{"formula": "BaCa2S3", "sg": "Immm", "xc": "DFT (PBEsol)", "me* [mₑ]": 0.47}
{"formula": "CsRbPdBr4", "sg": "Pmmm", "xc": "r2SCAN+rVV10", "me* [mₑ]": 1.00}
{"formula": "Na2MgMnF6", "sg": "P2_1/c", "xc": "r2SCAN+U", "me* [mₑ]": 0.55}
{"formula": "Li4CdN2", "sg": "C2/m", "case": "+1.2% biaxial strain in the (0001) plane", "xc": "r2SCAN meta-GGA", "remark": "doubtful", "me* [mₑ]": 0.61}
{"formula": "C7H3F2N", "sg": "P2_1/m", "case": "4 GPa", "xc": "HSE06+D3(BJ)", "remark": "doubtful", "me* [mₑ]": 1.86}
{"formula": "Rb2PdP2", "sg": "Cmcm", "xc": "r2SCAN+rVV10", "me* [mₑ]": 1.20}
{"formula": "LiTlFe2Cl8", "sg": "C2/m", "xc": "r2SCAN+U+rVV10", "me* [mₑ]": 43.00}
{"formula": "Li10Se4S", "sg": "R-3m", "xc": "r2SCAN meta-GGA", "me* [mₑ]": 0.38}
{"formula": "Li3SbSSe3", "sg": "R3m", "xc": "r2SCAN meta-GGA", "me* [mₑ]": 0.65}
{"formula": "TlCdSbBr6", "sg": "P312", "xc": "r2SCAN meta-GGA", "me* [mₑ]": 1.07}
{"formula": "C10F4N4S4", "sg": "P2_1/c", "case": "with the lattice vectors of C10H4N4S4", "xc": "DFT-LDA", "me* [mₑ]": 1.91}
{"formula": "InPuO4", "sg": "Cmmm", "xc": "r2SCAN meta-GGA", "me* [mₑ]": 9.90}
{"formula": "6H-zinc sulphide", "sg": "P6_3mc", "xc": "DFT (PBEsol)", "me* [mₑ]": 0.17, "expt.": "ZnS (phase not stated): electron mass 0.28 m_e (300 K)"}
{"formula": "Au3AsS4", "sg": "Pmn2_1", "xc": "TASK", "remark": "doubtful", "me* [mₑ]": 1.23}
{"formula": "SrRuF6", "sg": "P-1", "xc": "r2SCAN meta-GGA", "me* [mₑ]": 7.00}
{"formula": "nickel hexacyanoplatinate", "sg": "Fm-3m", "xc": "r2SCAN meta-GGA", "me* [mₑ]": 13.00}